First-principles data

hexagonal CaPt4Ga6 [P-6m2] / r²SCAN / electrons per atom (filled shells, Pt 5d) 9.0 / band centre from the Fermi level (filled shells, Pt 5d) -3.85 eV / electrons per atom (filled shells, Ga 4s) 1.2 / band centre from the Fermi level (filled shells, Ga 4s) -6.72 eV / electrons per atom (filled shells, Ga 4p) 2.1 / band centre from the Fermi level (filled shells, Ga 4p) -4.08 eV
CaMo2O4 [Pmmn], at 600 K / r2SCAN+U / frequency below which heat is carried (50%) 75 cm-1 / frequency below which heat is carried (90%) 171 cm-1
F-43m ZnSe(110) with a Cmcm Hf3AlN(001) overlayer / r2SCAN+rVV10 / shortest distance across 2.55 Å / interface dipole -0.412 eV
rhombohedral CaY2Ni9 [R3m] / r2SCAN with spin–orbit coupling / spin magnetisation 0.15 T
tetragonal Sr2Ca2P2O [I4/mmm], at 600 K / r²SCAN / lattice thermal conductivity within one 100 nm grain (a) 1.8 W/(m K) / lattice thermal conductivity within one 100 nm grain (b) 1.8 W/(m K) / lattice thermal conductivity within one 100 nm grain (c) 1.3 W/(m K)
Na2Al2SiS6 [Cc] / r²SCAN / volume 23.0 Å³ per atom
orthorhombic Ti5Pd4Zn [Pmmm] / r²SCAN / plasma frequency 4.02 eV / rms Fermi velocity 3.55 ×10⁵ m/s / resistivity times mean free path 11.5 ×10⁻¹⁶ Ω m² / lowest plasma frequency 3.40 eV / highest plasma frequency 4.60 eV / resistivity times mean free path along best axis 9.31 ×10⁻¹⁶ Ω m²
Pnma LaAsTe(001) with a Cmcm YGe3(010) overlayer / r2SCAN+rVV10 (remark: this method failed a lab check: work of separation) / work of separation 1.45 J/m²
triclinic MgMnB2O5 [P-1] / r2SCAN+U / volume 9.9 Å³ per atom
orthorhombic RhPd3Sb2 [Ibam] / r²SCAN / absorption of a small sphere in water (400 to 700 nm) 19 μm²/μm³ / absorption of a small sphere in water (700 to 1350 nm) 4.1 μm²/μm³
LaCuZnP2 [P3m1], electrons / r2SCAN with spin–orbit coupling (remark: The undoped crystal's own electrons and holes change the coefficient by 10 μV/K or more up to 10¹⁸ per cm³ at 300 K, up to 10¹⁹ at 600 K and up to 10²⁰ at 900 K, and the second set's often at heavier doping and lower temperature too. Those values hang on the gap, and on giving electrons and holes the same relaxation time. r2SCAN usually makes a gap too narrow. HSE06 gives these bands a gap of 0.48 eV) / Seebeck coefficient at 600 K (doping 1e+18 per cm³) -74 μV/K / Seebeck coefficient at 600 K (doping 1e+19 per cm³) -245 μV/K / Seebeck coefficient at 600 K (doping 1e+20 per cm³) -198 μV/K / Seebeck coefficient at 600 K (doping 1e+21 per cm³) -72 μV/K
CsRb2NaRu2O8 [P-3m1] / HSE06 / calculated band gap 2.62 eV